{"formula": "alpha-CoV2O6", "sg": "C2/m", "xc": "r²SCAN+U", "calculated minimum direct band gap [eV]": 2.40}
{"formula": "Sc2PtP", "sg": "Amm2, #38", "xc": "r²SCAN", "phosphorus electric field gradient (V_zz) [×10²¹ V/m²]": -2.99, "electric field gradient asymmetry η at the phosphorus nucleus": 0.00}
{"formula": "Ti2Ru3In", "sg": "P4/mmm", "xc": "r²SCAN", "formation energy [eV atom⁻¹]": -0.62}
{"formula": "MgZn2In2O6", "sg": "R3m, #160", "case": "biaxially strained by +2% in the (11-20) plane, cell otherwise fixed", "xc": "GGA-PBEsol", "remark": "doubtful", "static ε_r": 14.1}
{"formula": "LaZnAl2Si", "sg": "I4mm, #107", "xc": "r²SCAN", "ħω_ph at 50% of cumulative ρ(77 K) [meV]": 13}
{"formula": "SrAgScSe2S", "sg": "Cmcm", "xc": "r²SCAN", "hydrostatic pressure coefficient of the energy gap [meV/GPa]": -29.1, "calculated V(dE_g/dV) [eV]": 1.64, "calculated hydrostatic deformation potential of the lowest direct gap (dE/d ln V) [eV]": 1.10, "K [GPa]": 56.4}
{"formula": "Al5P3As2", "sg": "Imm2, #44", "case": "at 2 gigapascals", "xc": "GGA-PBEsol", "remark": "without LO-TO splitting", "highest optical phonon frequency at Γ [1/cm]": 449}
{"formula": "KHoCr2O8", "sg": "P-3m1, #164", "xc": "r²SCAN shifted to the HSE06 gap", "long-wavelength limit of the optical refractive index n_∞": 1.91, "high-frequency dielectric constant ε_∞": 3.65, "index of refraction at 589 nm": 1.99, "long-wavelength birefringence": 0.035, "birefringence Δn at 589 nm": 0.030, "Abbe number V_d": 16}
{"formula": "Li3VOF5", "sg": "P1, #1", "case": "neutral lithium vacancy (site 2 of 3), periodic cell with 30 atoms", "xc": "DD-RSH-CAM", "calculated electronic gap between occupied and empty levels [eV]": 5.473, "cell spin magnetic moment [μB]": 2, "largest local spin magnetic moment μ_spin [μB]": 0.861}
{"formula": "Ag2SiSe3", "sg": "Cmc21", "xc": "HSE", "calculated electronic band gap [eV]": 1.52}
{"formula": "Pt2CuBe", "sg": "Fm-3m, #225", "xc": "GGA-PBEsol", "K_0 [GPa]": 231}
{"formula": "RbKTl2Br2Cl2", "sg": "P2/m", "xc": "HSE", "highest zone-center phonon frequency of the computed cell [1/cm]": 120.8, "ΔE_mix vs. P2/m RbKTl2Cl4 and P2/m RbKTl2Br4 [meV/atom]": 9.734}
{"formula": "Ta2NbTe6", "sg": "C2/m", "xc": "r²SCAN+rVV10", "plasma frequency ω_p [eV]": 2.11, "v_F,rms [×10⁵ m/s]": 3.39, "bulk resistivity × electron mean free path [×10⁻¹⁶ Ω m²]": 40.2, "smallest intraband plasma frequency [eV]": 1.20, "ω_p,max [eV]": 3.22, "figure of merit ρλ along the optimal transport axis [×10⁻¹⁶ Ω m²]": 18.8}
{"formula": "CsTbSiS4", "sg": "P212121, #19", "xc": "r²SCAN+rVV10 shifted to the HSE06 gap", "long-wavelength limit of the optical refractive index n_∞": 2.14, "high-frequency dielectric constant ε_∞": 4.59, "index of refraction at 589 nm": 2.22, "long-wavelength birefringence": 0.060, "birefringence Δn at 589 nm": 0.074, "Abbe number V_d": 21}
{"formula": "Ca8Mg2Pd", "sg": "C2/m, #12", "xc": "r²SCAN", "elastic tensor component C44 [GPa]": 9.2, "elastic tensor component C55 [GPa]": 10.0, "elastic tensor component C66 [GPa]": 12.1, "elastic tensor component C15 [GPa]": -2.6, "elastic tensor component C25 [GPa]": 4.9, "elastic tensor component C35 [GPa]": -3.8}
{"formula": "TiW4Si10", "sg": "I4/mmm", "xc": "r²SCAN", "formation energy [eV atom⁻¹]": -0.33}
{"formula": "Ca6Sb3O2", "sg": "I4/mmm, #139", "xc": "r²SCAN+rVV10", "formation energy [eV atom⁻¹]": -1.91}
{"formula": "PtNi2Ga", "sg": "I-4m2, #119", "case": "(100) surface, film thickness 3.7 Å", "xc": "HISS", "calculated electronic band gap [eV]": 0.00}
{"formula": "Cr2InSi", "sg": "P4/nmm, #129", "xc": "r²SCAN", "net magnetization [Bohr magnetons per atom]": 0.00}
{"formula": "Ni7Pt4", "sg": "P-1, #2", "xc": "r²SCAN", "N(E_F) with SOC [per eV per atom]": 0.96, "cohesive energy with SOC [eV atom⁻¹]": 4.85}
{"formula": "BaBiAsO6", "sg": "P312", "xc": "r²SCAN", "remark": "doubtful", "directionally averaged hole effective mass (harmonic mean) [m0]": 5.713}
{"formula": "Mn2Ga2S5", "sg": "P63/mmc", "xc": "HSE", "remark": "not the ground state", "net magnetization [Bohr magnetons per atom]": 1.11}
{"formula": "K2LaPuS4", "sg": "P2/m, #10", "xc": "r²SCAN+rVV10", "nearest-neighbour bond length d(Pu–S) [Å]": 2.82, "nearest-neighbour bond length d(La–S) [Å]": 2.89, "nearest-neighbour bond length d(K–S) [Å]": 3.18}
{"formula": "Ca2PbSnTe4", "sg": "I4/mmm, #139", "xc": "HSE", "calculated electronic band gap [eV]": 0.72}
{"formula": "WPt6Ag", "sg": "P4/mmm", "xc": "r²SCAN", "V/N [Å^3/atom]": 15.4}
{"formula": "VCrMnRu", "sg": "F-43m", "xc": "r²SCAN", "V/N [Å^3/atom]": 13.5}
{"formula": "Y6Fe2Pd", "sg": "Immm, #71", "xc": "r²SCAN", "formation energy [eV atom⁻¹]": -0.12}
{"formula": "CaLaON", "sg": "P4/mmm, #123", "case": "holes", "xc": "HSE06 + spin-orbit coupling", "S (300 K, doping 1e+18 cm⁻³) [μV K⁻¹]": 449, "S (300 K, doping 1e+19 cm⁻³) [μV K⁻¹]": 258, "S (300 K, doping 1e+20 cm⁻³) [μV K⁻¹]": 108, "S (300 K, doping 1e+21 cm⁻³) [μV K⁻¹]": 43}
{"formula": "Mo3SCl7", "sg": "Cm", "xc": "r²SCAN+U+rVV10", "electron mass 4° off the a-axis [m0]": 1.3, "electron effective mass along the b axis [m0]": 3.2, "electron effective mass at 4° from the normal to the ab plane [m0]": 11}
{"formula": "MgGa4O7", "sg": "C2/c", "xc": "r²SCAN", "rms vibrational amplitude of Mg in the a direction at 298 K [Å]": 0.085, "rms displacement of Mg along the b axis at 298 K [Å]": 0.075, "root mean square atomic displacement (Mg, ∥ c, 298 K) [Å]": 0.076, "rms vibrational amplitude of Ga in the a direction at 298 K [Å]": 0.077, "rms displacement of Ga along the b axis at 298 K [Å]": 0.074, "root mean square atomic displacement (Ga, ∥ c, 298 K) [Å]": 0.074}
{"formula": "BaPd4As6", "sg": "C2/c, #15", "xc": "r²SCAN", "number of electrons in occupied 5p states per Ba atom": 6.0, "normalized first moment of the occupied Ba 5p projected density of states about E_F [eV]": -13.75, "number of electrons in occupied 4d states per Pd atom": 9.1, "normalized first moment of the occupied Pd 4d projected density of states about E_F [eV]": -3.62, "number of electrons in occupied 4s states per As atom": 1.7, "normalized first moment of the occupied As 4s projected density of states about E_F [eV]": -11.13}
{"formula": "β-SiBr4", "xc": "r²SCAN + spin-orbit coupling", "valence-band spin splitting Δ_v [meV]": 0.00, "valence-band linear Rashba/Dresselhaus spin-splitting coefficient [eV Å]": 0.00, "conduction-band spin splitting [meV]": 0.00, "CB spin-splitting coefficient α [eV Å]": 0.00}